* BaMgTe3 (barium magnesium telluride) in No. 14: r2SCAN volume of the unit cell (Z = 4) 765.4 Å³, volume per atom 38.27 Å³
* C18H30CoN8O10 in No. 2: r2SCAN+rVV10 volume of the unit cell (67 atoms) 578.2 Å³
* Cs2Pb2I2Cl3Br in No. 38: SG4 volume of the unit cell 788.6 Å³, number of formula units Z 2
* Mg4Mn4Sn2SiGe in No. 44: PBEsol volume of the unit cell 411.6 Å³, number of formula units Z 2
* ScTi2PtN (scandium titanium platinum nitride) in No. 63: r2SCAN volume of the unit cell (Z = 4) 291.0 Å³
* Bi2FeTe5 (bismuth iron telluride) in No. 164: r2SCAN+rVV10 volume of the unit cell (Z = 6) 1611 Å³
* SnGeSe3S in P1: PBE+D3(BJ) volume of the unit cell 164.8 Å³, number of atoms in the cell 6
* Ti8N3O2 in No. 12: MACE-MPA-0 (machine-learned potential) volume of the unit cell (Z = 2) 298.9 Å³, volume per atom 11.50 Å³